- Ga3Ir4As3Se6 (R-3): r2SCAN+rVV10 cell volume V (hexagonal axes) 1901 Å³, number of formula units Z 6, volume per atom 19.80 Å³
- Si3Ge3N8 (Pm): PBE cell volume V 162.6 Å³, number of formula units Z 1, volume per atom 11.61 Å³
- Li8SnB (R-3m): PBE cell volume V (hexagonal axes, 60 atoms) 1001 Å³, volume per atom 16.69 Å³
- CoIn4 (I4/mmm): LDA cell volume V 217.0 Å³, number of atoms in the cell 10
- Fe5Pt3 (Cmmm): r²SCAN cell volume V 217.1 Å³, number of formula units Z 2, volume per atom 13.57 Å³
- Ba3As6P8 (C2/m): r²SCAN cell volume V 997.9 Å³, number of atoms in the cell 34
- As2O3 (C2): rev-vdW-DF2 cell volume V (10 atoms) 170.9 Å³, volume per atom 17.09 Å³
- YbTe (Fm-3m): revTPSS cell volume V (Z = 4) 236.9 Å³, volume per atom 29.61 Å³
- brucite-type H2NiO2: r2SCAN+rVV10 cell volume V 37.16 Å³, number of formula units Z 1
- VMoN2 (Imm2): PBE cell volume V (Z = 2) 75.45 Å³, volume per atom 9.432 Å³
- Ga3PAs2 (Cc): r²SCAN cell volume V (Z = 4) 524.4 Å³, volume per atom 21.85 Å³
- delafossite PdCrO2: r2SCAN+U cell volume V (hexagonal axes) 134.9 Å³, number of atoms in the cell 12, volume per atom 11.24 Å³